Computed values

At the r2SCAN level, C2 Tc1 U1 (#62) shows a V/N of 12.3 Å3/atom.
At the r2SCAN level, Ag1 Au1 Mg1 (#107) shows a V/N of 17.6 Å3/atom.
At the r2SCAN level, Ba1 Ge2 Ni1 Rh1 (#119) shows a V/N of 20.9 Å3/atom.
At the r2SCAN level, As3 Ba2 P1 Sb2 (#1) shows a V/N of 29.8 Å3/atom.
According to r2SCAN, Ag5 Ga1 Sr6 (#71) has a V/N of 29.6 Å3/atom.
At the r2SCAN+D3(BJ)-ATM level, Cu5 Ta1 (#65) shows a V/N of 12.6 Å3/atom.
According to r2SCAN, Bi1 Ga1 Ir2 S6 (#11) has a V/N of 20.2 Å3/atom.
According to r2SCAN+U, Mg30 O32 Sr1 Ti1 (#123) has a V/N of 9.6 Å3/atom.